DFT results

crystal	symmetry	system	functional	result
AlGeSe3	P-31m, trigonal	at 300 K	r²SCAN+rVV10	100 × F_cubic/F_harmonic at classical thermal displacements 16; Γ_4ph as a percentage of Γ_total for heat-carrying phonons 4; percentage of lattice thermal conductivity from wave-like tunnelling 3
SrSn3S4	Pm	-	r²SCAN+rVV10	B/G ratio 1.68; longitudinal speed of sound 3.95 km s⁻¹; speed of sound (transverse waves) 2.28 km s⁻¹; average speed of sound 2.53 km s⁻¹; Debye temperature 258 K; minimal lattice thermal conductivity (k_min) 0.56 W m-1 K-1